Computed values

Calculations on LaRhAl11 in C2/m with r2SCAN yield an elastic constant (C11) of 176 GPa, an elastic constant (C12) of 62.0 GPa, an elastic constant (C13) of 60.6 GPa, an elastic constant (C22) of 187 GPa, an elastic constant (C23) of 69.9 GPa and an elastic constant (C33) of 119 GPa.

With r²SCAN+SOC, we obtain for CuAu-ordered In₀.₅Al₀.₅As a undoped carriers of each sign (600 K) of 1e+14 per cm³ and a undoped carriers of each sign (900 K) of 1.1e+16 per cm³.

With r2SCAN, we obtain for the neutral indium vacancy (VIn) in Ba₃In₃Ga₂ in P6₃/mmc (calculated in a cell of 32 atoms) a density of states within about 0.4 eV of the Fermi level of 0.504 states/eV per atom.

Calculations on Hf₃Ti₄TaN₈ in R3̄m with r2SCAN yield a quadrupole coupling size (Ta) of 51.7 MHz and a highest NQR line (Ta) of 11.1 MHz.

Calculations on Ag₂PdAlF₆ in P1̄ with r²SCAN shifted to the HSE06 gap yield a refractive index at long wavelengths of 1.83, an electronic permittivity of 3.33, a refractive index at 589 nm of 1.92, a birefringence at long wavelengths of 0.255, a birefringence at 589 nm of 0.367 and an onset of direct absorption at 1 per μm of 2.80 eV.

Calculations on an aluminum dopant on a zinc site (AlZn) in ZnSnSbAs in Cc with r²SCAN+rVV10 with HSE06 band edges yield a transition level above valence band (+1/0) of 0.51 eV and a transition level below conduction band (+1/0) of 0.00 eV.

Calculations on CaPt₂ZnGa in I4̄m2 with r2SCAN yield a quadrupole coupling size (Zn) of 1.18 MHz, a highest NQR line (Zn) of 0.354 MHz, a field gradient Vzz (Ga) of -0.60 ×10²¹ V/m², a field gradient's asymmetry (Ga) of 0.00, a quadrupole coupling size (Ga) of 2.50 MHz and a highest NQR line (Ga) of 1.25 MHz.

Calculations on ordered Cd₀.₅Zn₀.₅Se in Pmn2₁ with r²SCAN+rVV10 yield a rms displacement at 298 K (Se, a) of 0.115 Å, a rms displacement at 298 K (Se, b) of 0.111 Å and a rms displacement at 298 K (Se, c) of 0.116 Å.

Calculations on Ti5Co4Ag in P4/mmm with r2SCAN yield a states at the Fermi level of 0.60 per eV per atom.

With r2SCAN, we obtain for Y4Al4O11 in Pm a r2SCAN gap without the coupling of 2.27 eV.

Calculations on NbC (100) on top of BeTe (110) with r²SCAN+rVV10 yield a shortest distance across of 1.72 Å and an interface dipole of -1.65 eV.

With r2SCAN, we obtain for Sr₂PdCu₄Ge₃ in P4̄m2 a states at the Fermi level per eV per atom of its element (Sr 4d) of 0.35, a states at the Fermi level per eV per atom of its element (Pd 4d) of 0.29, a states at the Fermi level per eV per atom of its element (Cu 3d) of 0.15, a states at the Fermi level per eV per atom of its element (Ge 4s) of 0.028 and a states at the Fermi level per eV per atom of its element (Ge 4p) of 0.62.

Calculations on DyFeC2 in Amm2 with r2SCAN yield a mean Bader basin volume (Dy) of 14.8 Å³, a mean Bader basin volume (Fe) of 12.3 Å³ and a mean Bader basin volume (C) of 11.1 Å³.

With HSE06, we obtain for Hf₆Sc₂In in Immm a volume of 22.8 Å³ per atom.

Calculations on Rb₂KCu₃Sb₂ in R3̄m with PBEsol yield an onset of strong absorption (10 per μm) of 1.683 eV, a reflectance at 589 nm of 41.37 %, a refractive index at 589 nm of 3.916, an extinction coefficient at 589 nm of 1.596, a refractive index at 193 nm of 0.941 and an extinction coefficient at 193 nm of 1.562.

Calculations on rhombohedral CdTiO₃ (for T = 300 K) with r2SCAN yield a lattice thermal conductivity within one 100 nm grain (a) of 4.0 W/(m K), a lattice thermal conductivity within one 100 nm grain (b) of 4.0 W/(m K) and a lattice thermal conductivity within one 100 nm grain (c) of 3.4 W/(m K).

Calculations on La₂PdSn₆ in Amm2 with r2SCAN yield a calculated band gap of 0.00 eV.

Calculations on Y4ZrAl5 in P4/mmm with r2SCAN yield a bulk modulus of 71 GPa.

Calculations on Ba₂Ga₃Si in Fmmm with r2SCAN yield a formation energy of -0.58 eV per atom.

Calculations on Mg₂Al₂Te₂S₃ in P3̄m1 with r²SCAN+rVV10 yield an electron mass (in the ab plane) of 0.29 m_e and an electron mass (along c) of 1.2 m_e.

Calculations on a carbon dopant on an oxygen site (CO) in Au(SeO₃)Cl in P1̄ (2i site at (0.09, 0.0, 0.68)) with r²SCAN+rVV10 with HSE06 band edges yield a unpaired electrons (charge +2) of 0.00, a unpaired electrons (charge +1) of 1 and a unpaired electrons (charge 0) of 0.00.

With r2SCAN, we obtain for Sr₂NiAuAs₂ in P6̄m2 a mean interband ε2 from 800 to 2500 nm of 12.

With r2SCAN, we obtain for bixbyite In₂O₃ a static dielectric constant of 10.5.

When CdAs2 (tetragonal, I4122) is measured, the density is 5.8 g/cm³. Calculations on CdAs2 in P21/c with r²SCAN+rVV10 yield an energy above hull of 24 meV/atom, a cohesive energy of 2.59 eV/atom and a density of 5.37 g/cm³.